Computed values

Hg2PdPuO6 in C2/m
functional: r2SCAN
mean atomic volume: 13.8 Å^3/atom

TlGeVBr6 in P312
functional: r2SCAN+U+rVV10
formation energy: -0.83 eV per atom

In<sub>6</sub>ScCa in #123
functional: HSE06
remark: doubtful: it includes the strain energy of another functional's geometry
formation energy: -0.36 eV per atom

hexagonal In<sub>2</sub>ZnS<sub>4</sub> in #164, at 300 K
functional: r2SCAN+rVV10
third-order force as a percentage of the second-order force for classical thermal displacements: 20
percentage of the inverse lifetime of heat-carrying phonons due to four-phonon collisions: 11
off-diagonal contribution to lattice thermal conductivity in percent: 3

Bi<sub>3</sub>AuCu in #11
functional: PBEsol
Hill shear modulus: 15.62 GPa
VRH-averaged elastic modulus E: 42.73 GPa
Voigt-Reuss-Hill Poisson ratio ν<sub>VRH</sub>: 0.368
longitudinal acoustic velocity (polycrystalline average): 2.501 km s⁻¹
transverse sound velocity v<sub>t</sub> of the polycrystalline aggregate: 1.144 km s⁻¹
Debye temperature (elastic): 131.8 K

V<sub>2</sub>Sc<sub>4</sub>O<sub>9</sub> in #165
functional: r2SCAN
G: 88 GPa
elastic modulus: 229 GPa

Sn<sub>2</sub>Bi<sub>2</sub>Te<sub>2</sub>S<sub>3</sub> in #164
functional: r2SCAN+rVV10
CBM effective mass: 0.15 m_0

RuLaNaH<sub>6</sub> in #216
functional: r2SCAN
mass per unit volume: 4.61 g/cc
decomposition energy ΔE<sub>d</sub> (compound minus competing phases): -118 meV/atom
atomisation energy per atom: 3.41 eV per atom

Ta<sub>3</sub>HfC<sub>4</sub> in #65
functional: r2SCAN
magnetic moment: 0.00 Bohr magnetons per atom

YBa<sub>2</sub>HO<sub>3</sub> in #129
functional: r2SCAN
number of 1s electrons per hydrogen atom in filled states: 1.6
DOS-weighted average of E − E<sub>VBM</sub> over occupied H 1s states: -0.73 eV

Au<sub>3</sub>Rb<sub>5</sub>Cs<sub>2</sub>O<sub>2</sub> in #139
functional: r2SCAN
formation energy: -0.71 eV per atom

GaCo<sub>4</sub>Tb in #191
functional: r2SCAN
formation energy: -0.24 eV per atom

Al<sub>4</sub>NiSr<sub>2</sub>Ge<sub>2</sub> in #139
functional: r2SCAN
perceptual lightness L*: 75
CIELAB a*: 0.00
CIELAB b*: -4
chroma in the CIE L*a*b* colour space: 4

AlZnFe<sub>2</sub> in #123, neutral zinc vacancy, 32-atom cell
functional: r2SCAN
average outward displacement of the defect's nearest neighbors: -0.057 Å
maximum host-atom displacement Δr<sub>max</sub>: 0.241 Å

CdSiAsP in #24, carbon-on-arsenic substitution, in the growth that favours it most
functional: r2SCAN with HSE06 band edges
remark: further charges may be stable
ΔE<sub>f</sub>(q = -1) with the Fermi energy at the VBM: 2.90 eV

Ba2CaCl6 in Immm
functional: HSE06
calculated VBM–CBM gap: 6.54 eV

Na<sub>2</sub>RbCsBrCl<sub>3</sub> in #8
functional: HSE06
lowest zone-center optical phonon frequency (negative if imaginary): 48.64 cm-1

ordered Mg<sub>0.5</sub>Zn<sub>0.5</sub>S in #115, sulfur vacancy
functional: r2SCAN with HSE06 band edges
remark: further charges may be stable
number of unpaired spins in charge state +2: 0.00
number of unpaired spins in charge state 0: 0.00
number of unpaired spins in charge state -1: 1

Cd3SbCl3 in Pm-3m
functional: PET-OMat-S (machine-learned potential)
Hill shear modulus: 17.16 GPa
VRH-averaged elastic modulus E: 44.91 GPa
elastic stiffness constant C<sub>11</sub>: 74.07 GPa
elastic stiffness constant C<sub>12</sub>: 21.59 GPa
elastic stiffness constant C<sub>44</sub>: 12.83 GPa
Voigt-Reuss-Hill Poisson ratio ν<sub>VRH</sub>: 0.308

ScCe<sub>2</sub>K<sub>3</sub>S<sub>6</sub> in #12
functional: r2SCAN+rVV10
μ_Ce: 0.99 μ_B

LiAsSe2 in Cc, interstitial H, in the growth that favours it most
functional: r2SCAN with HSE06 band edges
ΔE<sub>f</sub>(q = +1) with the Fermi energy at the VBM: 0.40 eV
ΔE<sub>f</sub>(q = 0) with the Fermi energy at the VBM: 1.60 eV
ΔE<sub>f</sub>(q = -1) with the Fermi energy at the VBM: 2.23 eV

Cr<sub>4</sub>InAgTe<sub>8</sub> in #216
functional: r2SCAN+rVV10
μ_Ag: -0.05 μ_B
μ_Cr: 3.15 μ_B

VNIBr3 in P-1, on the lattice of VNICl3
functional: r2SCANh
calculated direct gap E<sub>g</sub>,dir: 1.763 eV

Sc<sub>6</sub>SiP<sub>2</sub>Se<sub>3</sub> in #12
functional: r2SCAN
average partial charge on scandium by Bader partitioning: 1.65 e
average partial charge on silicon by Bader partitioning: -1.91 e
average partial charge on phosphorus by Bader partitioning: -1.88 e
average partial charge on selenium by Bader partitioning: -1.41 e

Fe5Co in P-3m1
functional: r2SCAN
ρλ along the worst axis: 9.36 ×10⁻¹⁶ Ω m²
current spin polarization: 58 %

W<sub>2</sub>GdRbO<sub>8</sub> in #15
functional: r2SCAN+U
remark: without LO-TO splitting
maximum zone-center phonon frequency (no LO-TO splitting): 937 cm-1

Si, boron substitutional adjacent to an antimony substitutional
functional: HSE06
M<sub>tot</sub> (q = 0): 0 μ_B

La2Rh3ZnP4 in P-4m2
functional: r2SCAN
La 5d projected DOS at the Fermi level (states/eV per La atom): 0.28
La 4f projected DOS at the Fermi level (states/eV per La atom): 0.079
Rh 4d projected DOS at the Fermi level (states/eV per Rh atom): 0.38
Zn 3d projected DOS at the Fermi level (states/eV per Zn atom): 0.011
P 3p projected DOS at the Fermi level (states/eV per P atom): 0.22

C<sub>8</sub>H<sub>6</sub>N<sub>4</sub>O<sub>2</sub> in #14
functional: r2SCAN+rVV10
splitting of the top two valence bands: 0.00 eV

KH<sub>3</sub>P<sub>2</sub>O<sub>6</sub> in #14
functional: r2SCAN
CBM effective mass: 2.30 m_0

Ag<sub>3</sub>Te<sub>2</sub>S in #63
functional: r2SCAN+rVV10
average partial charge on silver by Bader partitioning: 0.26 e
average partial charge on tellurium by Bader partitioning: -0.04 e
average partial charge on sulfur by Bader partitioning: -0.71 e

non-crystalline Si–N–O–H (30 at.% Si, 17 at.% N, 10 at.% O and 43 at.% H, 2.040 g/cm3)
functional: r2SCAN+rVV10
remark: a learned potential made the glass; this method failed its lab check; its conductivities tend to be low
k<sub>AF</sub> (T = 100 K): 0.290 W/(m·K)
k<sub>AF</sub> (T = 150 K): 0.386 W/(m·K)
k<sub>AF</sub> (T = 200 K): 0.457 W/(m·K)
k<sub>AF</sub> (T = 250 K): 0.515 W/(m·K)
k<sub>AF</sub> (T = 400 K): 0.637 W/(m·K)
k<sub>AF</sub> (T = 500 K): 0.687 W/(m·K)